Calculated properties

Within r2SCAN, NiVF6 (R-3, #148) (remark: not the ground state) is found to have a magnetic moment of 3.00 μB/formula unit.

Ti4Co2AlGa5 (I4mm, #107) was studied in PBEsol (remark: another spin order may be lower), where its magnetic moment equals 0.83 μB/formula unit.

SrCa2P2 (Pnma, #62) was studied in r²SCAN+rVV10, where its magnetic moment equals 0.00 μB/formula unit.

mullite-type BiMn2O5 was studied in r²SCAN+U, where its magnetic moment equals 0.00 μB/formula unit.

Within r2SCAN, Hf4TaN4 (I4/m, #87) is found to have a magnetic moment of 0.00 μB/formula unit.

PtTl (P6/mmm, #191) was studied in r²SCAN+rVV10, where its magnetic moment equals 0.00 μB/formula unit.

Within r²SCAN+rVV10, RbCeCuCl6 (P-1) is found to have a magnetic moment of 0.00 μB/formula unit.

Within rVV10, Mn3MoS8 (R-3m, #166) (remark: doubtful; another spin order may be lower) is found to have a magnetic moment of 6.99 μB/formula unit.

Within PBE, Mn2AlP2 (Cmmm, #65) (remark: doubtful; another spin order may be lower) is found to have a magnetic moment of 4.33 μB/formula unit.

Cd2Al3CrS8 (R-3m, #166) was studied in r²SCAN+rVV10 (remark: another spin order may be lower), where its magnetic moment equals 3.00 μB/formula unit.

NiMn (Amm2, #38) was studied in PBE, where its magnetic moment equals 0.00 μB/formula unit.

FeNi5 (C2/m) was studied in r2SCAN, where its magnetic moment equals 6.47 μB/formula unit.

Within PBE+U, KCo2O3 (R-3m, #166) (remark: another spin order may be lower) is found to have a magnetic moment of 2.00 μB/formula unit.

B2 TiAu (Pm-3m) was studied in WC (remark: another spin order may be lower), where its magnetic moment equals 0.89 μB/formula unit.

Within r²SCAN+rVV10, LiLaSb (P63/mmc, #194) is found to have a magnetic moment of 0.53 μB/formula unit.

P2V2O7 (P21/c, #14) was studied in r2SCAN, where its magnetic moment equals 0.00 μB/formula unit.